{"formula": "BaIn₂", "sg": "Imma, no. 74", "xc": "DFT (r2SCAN)", "intraband plasma frequency Ωp [eV]": 2.2, "rms Fermi velocity [×10⁶ m/s]": 0.55, "ħω_ln [meV]": 9.5, "ħω̄_2 [meV]": 11, "λ⟨ω²⟩ [meV²]": 22, "phonon energy at 50% of the integrated e-ph coupling strength λ [meV]": 9.6}
{"formula": "CoMoF₆", "sg": "R-3, no. 148", "xc": "DFT-PBEsol", "remark": "not the ground state", "lowest zone-centre optic mode frequency (negative when imaginary) [cm^-1]": 87.46}
{"formula": "Hf₃TiO₈", "sg": "P-1, no. 2", "xc": "DFT (r2SCAN)", "Fröhlich coupling constant αh": 3.7, "Fröhlich α for electrons": 6.6}
{"formula": "YMnCo3B", "sg": "P6/mmm", "xc": "DFT (r2SCAN)", "net magnetic moment μ [Bohr magnetons per atom]": 0.0}